{"formula": "Heusler Rh2MnGe", "xc": "HSEsol", "unit cell volume [Å³]": 214.7, "number of atoms in the cell": 16, "volume per atom [Å³]": 13.42}
{"formula": "Y4Ti4Si3Ge", "sg": "I4mm", "xc": "PET-OMat-S (machine-learned potential)", "unit cell volume [Å³]": 496.7, "number of formula units Z": 2}
{"formula": "CaTbMn2O6", "sg": "Pmn21", "xc": "PBE+U", "unit cell volume [Å³]": 224.8, "number of formula units Z": 2}
{"formula": "ZnGa2As2", "sg": "Pmm2", "xc": "r2SCAN+rVV10", "unit cell volume [Å³]": 422.2, "number of formula units Z": 4}
{"formula": "CaNiIn4", "sg": "Cmcm", "xc": "DFT (r2SCAN)", "unit cell volume [Å³]": 536.9, "number of atoms in the cell": 24}
{"formula": "C3AsN3F8", "sg": "C2/c", "xc": "HSE06+D3", "unit cell volume [Å³]": 1616, "number of formula units Z": 8, "volume per atom [Å³]": 13.47}
{"formula": "KLiPdF6", "sg": "P312", "xc": "DFT (r2SCAN)", "unit cell volume (Z = 1) [Å³]": 135.7}
{"formula": "4H-ZnSe", "sg": "P63mc", "xc": "DFT (LDA)", "unit cell volume (8 atoms) [Å³]": 174.6}
{"formula": "Hf2SiO6", "sg": "C2/c", "xc": "DFT (r2SCAN)", "unit cell volume (36 atoms) [Å³]": 374.0, "volume per atom [Å³]": 10.39}
{"formula": "HgSn2As2", "sg": "Pnnm", "xc": "r2SCANh", "unit cell volume (Z = 2) [Å³]": 282.0}
{"formula": "WTlOBr4", "sg": "C2/m", "xc": "r2SCAN+rVV10", "unit cell volume (14 atoms) [Å³]": 364.2}
{"formula": "SrCoO3", "sg": "I4/mmm", "xc": "DFT (r2SCAN)", "unit cell volume [Å³]": 225.2, "number of atoms in the cell": 20}
{"formula": "KLiP2S6", "sg": "P1", "xc": "r2SCAN+rVV10", "unit cell volume [Å³]": 225.8, "number of formula units Z": 1, "volume per atom [Å³]": 22.58}
{"formula": "Li2TlO(OH)", "sg": "Amm2", "xc": "rev-vdW-DF2", "unit cell volume (Z = 2) [Å³]": 163.6}
{"formula": "NaCr5Se8", "sg": "C2/m", "xc": "DFT (r2SCAN)", "unit cell volume [Å³]": 584.1, "number of atoms in the cell": 28}
{"formula": "CoAg3Cu2", "sg": "C2/m", "xc": "DFT (PBEsol)", "unit cell volume [Å³]": 167.3, "number of atoms in the cell": 12, "volume per atom [Å³]": 13.95}